HSE run on Pd2CuIn [I4/mmm] finished: unit-cell volume = 123.1 Å³, number of formula units Z = 2
HSE run on Cu2 Mg1 O2 S2 Sr2 [#139] finished: unit-cell volume = 283.5 Å³, number of atoms in the cell = 18, volume per atom = 15.75 Å³
GGA-PBEsol run on Cu1 In2 Sb1 Se2 [#119] finished: unit-cell volume = 328.5 Å³, number of formula units Z = 2, volume per atom = 27.38 Å³
rigid-ion Morse (force field) run on Ca2 O4 Ti1 [#139] finished: unit-cell volume = 174.0 Å³, number of formula units Z = 2
GGA-PBEsol run on As1 Ni2 P1 [#12] finished: unit-cell volume = 207.7 Å³, number of formula units Z = 4, volume per atom = 12.98 Å³
PET-OMat-S (machine-learned potential) run on CdGeP2 chalcopyrite finished: unit-cell volume (Z = 4) = 369.8 Å³, volume per atom = 23.11 Å³
r²SCAN run on Fe1 La2 N3 [#15] finished: unit-cell volume (Z = 8) = 729.1 Å³
r²SCAN run on Au6 In5 [#12] finished: unit-cell volume = 466.4 Å³, number of atoms in the cell = 22